Bi4O12Si3 [I-43d] by r2SCAN meta-GGA → conventional cell volume 1096 Å³, number of atoms in the cell 76
InSZr3 [Cmcm] by r2SCAN meta-GGA → conventional cell volume (20 atoms) 422.6 Å³, volume per atom 21.13 Å³
Ge3STe2 [Cm] by PET-OMat-S (machine-learned potential) → conventional cell volume 314.1 Å³, number of formula units Z 2
CGa3GeN3 [Pm] by r2SCAN meta-GGA → conventional cell volume (8 atoms) 92.17 Å³
Cl3Zr [P-1] by r²SCAN+D4 → conventional cell volume 203.1 Å³, number of formula units Z 2
Ag2KO4Rb [Amm2] by MACE-MPA-0 (machine-learned potential) → conventional cell volume 339.6 Å³, number of formula units Z 2
Au2CaIn5 [Immm] by r2SCAN meta-GGA → conventional cell volume 384.3 Å³, number of formula units Z 2
Au2Cs2Se3 [C2/c] by r²SCAN+rVV10 → conventional cell volume 924.6 Å³, number of formula units Z 4
CuNbSe6Zr2 [R-3] by r²SCAN+rVV10 → conventional cell volume (hexagonal axes) 651.0 Å³, number of atoms in the cell 30
BiSe5Sr2Y [P-1] by r2SCAN meta-GGA → conventional cell volume (Z = 4) 1136 Å³
Hf3TiS8 [R-3m] by rev-vdW-DF2 → conventional cell volume (hexagonal axes) 786.4 Å³, number of atoms in the cell 36
AsTe3Zr3 [P21/m] by r²SCAN+rVV10 → conventional cell volume 363.0 Å³, number of formula units Z 2, volume per atom 25.93 Å³
Gd2K2Sb2Se9 [C2/m] by r²SCAN+rVV10 → conventional cell volume (120 atoms) 3338 Å³
NbO6Pb2Sn [P4/mmm] by DFT (PBEsol) → conventional cell volume 135.5 Å³, number of atoms in the cell 10
Fe8Sc3Zn [R3m] by r2SCAN meta-GGA → conventional cell volume (hexagonal axes, 36 atoms) 511.9 Å³
Sc2WO6 [P42/mnm] by r2SCAN meta-GGA → conventional cell volume 211.0 Å³, number of formula units Z 2
Li8CoO6 [P63cm] by MACE-MPA-0 (machine-learned potential) → conventional cell volume 290.4 Å³, number of formula units Z 2, volume per atom 9.679 Å³
SbTe2 [C2/m] by rev-vdW-DF2 → conventional cell volume 807.4 Å³, number of atoms in the cell 24
BaCoCu2O4 [P4/mmm] by CHGNet 0.3.0 (machine-learned potential) → conventional cell volume 121.7 Å³, number of atoms in the cell 8
AuLa4LiO8 [Cmmm] by DFT-LDA → conventional cell volume (Z = 2) 370.5 Å³
BiMnO6SbSr [Pc] by r²SCAN+U → conventional cell volume (20 atoms) 267.0 Å³
AuLiO2Pd [Imm2] by DFT (PBE) → conventional cell volume 129.7 Å³, number of formula units Z 2, volume per atom 12.97 Å³
Nb3W2Mo [Cmmm] by r2SCAN meta-GGA → conventional cell volume 402.2 Å³, number of formula units Z 4
BaF2HLaO [P4/nmm] by r²SCAN+rVV10 → conventional cell volume 211.7 Å³, number of formula units Z 2, volume per atom 17.64 Å³